{"formula": "La2YHfAs4", "sg": "#10", "xc": "r2SCAN+rVV10", "plasma energy [eV]": 3.69, "rms electron group velocity at EF [×10⁵ m/s]": 7.47, "electrical resistivity times electron MFP [×10⁻¹⁶ Ω m²]": 27.1, "min. plasma freq. [eV]": 3.62, "maximum plasma frequency [eV]": 3.77, "ρλ product along the best axis [×10⁻¹⁶ Ω m²]": 26.2}
{"formula": "ScZr2AlC", "sg": "#123", "xc": "DFT-r2SCAN", "plasma energy [eV]": 3.77, "rms electron group velocity at EF [×10⁵ m/s]": 4.83, "electrical resistivity times electron MFP [×10⁻¹⁶ Ω m²]": 16.8, "min. plasma freq. [eV]": 3.68, "maximum plasma frequency [eV]": 3.94, "ρλ product along the best axis [×10⁻¹⁶ Ω m²]": 15.4}
{"formula": "BaPd5Al2", "sg": "#71", "xc": "DFT-r2SCAN", "plasma energy [eV]": 4.14, "rms electron group velocity at EF [×10⁵ m/s]": 6.67, "electrical resistivity times electron MFP [×10⁻¹⁶ Ω m²]": 20.6, "min. plasma freq. [eV]": 3.40, "maximum plasma frequency [eV]": 5.07, "ρλ product along the best axis [×10⁻¹⁶ Ω m²]": 14.3}
{"formula": "YMg2Ga9", "sg": "#123", "xc": "DFT-r2SCAN", "plasma energy [eV]": 7.10, "rms electron group velocity at EF [×10⁵ m/s]": 9.82, "electrical resistivity times electron MFP [×10⁻¹⁶ Ω m²]": 10.1, "min. plasma freq. [eV]": 6.55, "maximum plasma frequency [eV]": 7.36, "ρλ product along the best axis [×10⁻¹⁶ Ω m²]": 9.61}
{"formula": "Pb2CdOsO6", "sg": "#14", "xc": "DFT-r2SCAN", "plasma energy [eV]": 1.43, "rms electron group velocity at EF [×10⁵ m/s]": 2.41, "electrical resistivity times electron MFP [×10⁻¹⁶ Ω m²]": 60.7, "min. plasma freq. [eV]": 1.40, "maximum plasma frequency [eV]": 1.45, "ρλ product along the best axis [×10⁻¹⁶ Ω m²]": 58.3}
{"formula": "Ba3Mg4Ga4", "sg": "Immm", "xc": "DFT-r2SCAN", "plasma energy [eV]": 2.36, "rms electron group velocity at EF [×10⁵ m/s]": 2.96, "electrical resistivity times electron MFP [×10⁻¹⁶ Ω m²]": 29.2, "min. plasma freq. [eV]": 1.82, "maximum plasma frequency [eV]": 2.98, "ρλ product along the best axis [×10⁻¹⁶ Ω m²]": 19.4}
{"formula": "Co2Ni5Pt2", "sg": "C2/m", "xc": "DFT-r2SCAN", "plasma energy [eV]": 5.23, "rms electron group velocity at EF [×10⁵ m/s]": 3.62, "electrical resistivity times electron MFP [×10⁻¹⁶ Ω m²]": 9.01, "min. plasma freq. [eV]": 4.95, "maximum plasma frequency [eV]": 5.75, "ρλ product along the best axis [×10⁻¹⁶ Ω m²]": 7.81}
{"formula": "Zr6Cu5Zn", "sg": "#71", "xc": "DFT-r2SCAN", "plasma energy [eV]": 3.42, "rms electron group velocity at EF [×10⁵ m/s]": 3.97, "electrical resistivity times electron MFP [×10⁻¹⁶ Ω m²]": 17.8, "min. plasma freq. [eV]": 3.34, "maximum plasma frequency [eV]": 3.47, "ρλ product along the best axis [×10⁻¹⁶ Ω m²]": 17.4}
{"formula": "MnPd7", "sg": "#65", "xc": "DFT-r2SCAN", "plasma energy [eV]": 5.11, "rms electron group velocity at EF [×10⁵ m/s]": 4.25, "electrical resistivity times electron MFP [×10⁻¹⁶ Ω m²]": 10.9, "min. plasma freq. [eV]": 4.83, "maximum plasma frequency [eV]": 5.37, "ρλ product along the best axis [×10⁻¹⁶ Ω m²]": 9.78}
{"formula": "ErMn12", "sg": "I-4m2", "xc": "DFT-r2SCAN", "plasma energy [eV]": 1.24, "rms electron group velocity at EF [×10⁵ m/s]": 1.76, "electrical resistivity times electron MFP [×10⁻¹⁶ Ω m²]": 60.4, "min. plasma freq. [eV]": 0.80, "maximum plasma frequency [eV]": 1.82, "ρλ product along the best axis [×10⁻¹⁶ Ω m²]": 28.4}
{"formula": "Zr2Au2In", "sg": "#127", "xc": "DFT-r2SCAN", "plasma energy [eV]": 3.38, "rms electron group velocity at EF [×10⁵ m/s]": 4.23, "electrical resistivity times electron MFP [×10⁻¹⁶ Ω m²]": 19.6, "min. plasma freq. [eV]": 2.83, "maximum plasma frequency [eV]": 4.28, "ρλ product along the best axis [×10⁻¹⁶ Ω m²]": 12.0}
{"formula": "V2Ni8As", "sg": "C2/m", "xc": "DFT-r2SCAN", "plasma energy [eV]": 2.06, "rms electron group velocity at EF [×10⁵ m/s]": 1.42, "electrical resistivity times electron MFP [×10⁻¹⁶ Ω m²]": 18.7, "min. plasma freq. [eV]": 1.74, "maximum plasma frequency [eV]": 2.29, "ρλ product along the best axis [×10⁻¹⁶ Ω m²]": 15.1}